formula; space group; functional; shortest distance from As to its first shell of neighbours [Å]; longest distance from As to its first shell of neighbours [Å]
As6B4GaIn; Cm, no. 8; hybrid DFT (HSE06); 2.077; 2.156